DFT results

Formula	Space group	Functional	Electronic DOS at the Fermi energy [per eV per atom]
La-Au-Sn compound LaAu9Sn2	R-3m	DFT (r2SCAN)	0.42
Fe-Ir-Pt compound Fe2IrPt2	Immm	DFT (r2SCAN)	0.59
Ca-Ni-Cu compound Ca3Ni3Cu	Cmcm	DFT (r2SCAN)	0.64
Sc-Nb-Al compound Sc3NbAl8	R3m	DFT (r2SCAN)	0.40
La-Au-In-Ga compound LaAuInGa	F-43m	DFT (r2SCAN)	0.35
Mn-Zn compound Mn3Zn5	Cmmm	DFT (r2SCAN)	0.40
Zr-Cu compound Zr3Cu8	Pnma	DFT (r2SCAN)	0.59
Tb4Sb3 (terbium antimonide)	I-43d	r²SCAN+rVV10	0.92
Ni12Ga3Sn	P4/mmm	DFT (r2SCAN)	0.56
Mg-Ga-Sn compound MgGa2Sn	P4/mmm	DFT (r2SCAN)	0.38
Sc6C2O2N	C2/m	DFT (r2SCAN)	0.22
YFe2B2 (yttrium iron boride)	I4/mmm	DFT (r2SCAN)	0.33
YIrIn	P-62m	DFT (r2SCAN)	0.61
YPdGe2 (yttrium palladium germanide)	R-3m	DFT (r2SCAN)	0.29
K-Au-In compound K3Au5In	Imma	DFT (r2SCAN)	0.28
Ta-V-W compound Ta5VW6	Immm	DFT (r2SCAN)	0.78
Sc3CBi	Cmmm	DFT (r2SCAN)	0.50
CoRuSe4 (cobalt ruthenium selenide)	P21/c	DFT (r2SCAN)	0.25
In-Bi compound In2Bi3	P1	r²SCAN+rVV10	0.48
NaFe2I8	C2/m	r²SCAN+U+rVV10	0.32
YBi2SbO8	Cmmm	DFT (r2SCAN)	0.16
Ba2Pt2Sb (barium platinum antimonide)	C2/c	r²SCAN+rVV10	0.62
Gd-Cu-Al compound GdCuAl3	I4mm	DFT (r2SCAN)	0.24
Rh-Sn-Bi compound Rh2SnBi	Pmc21	DFT (r2SCAN)	0.21
La-Pt-Zn-In compound La2PtZnIn	P21/m	DFT (r2SCAN)	0.56
Sr-Mg compound Sr3Mg2	P4/mbm	DFT (r2SCAN)	0.98
PaCo5P2 (protactinium cobalt phosphide)	Immm	DFT (r2SCAN)	0.48
Hf2N	I41/amd	DFT (r2SCAN)	0.43
Sr2ZnGaN (strontium zinc gallium nitride)	P21/m	DFT (r2SCAN)	0.26
Rb-Pb-Bi compound RbPbBi	Imm2	r²SCAN+rVV10	0.19
La-Sc-Pd compound LaScPd4	Cmcm	DFT (r2SCAN)	0.35
CsPuVS4 (cesium plutonium vanadium sulfide)	P21/m	r²SCAN+rVV10	0.32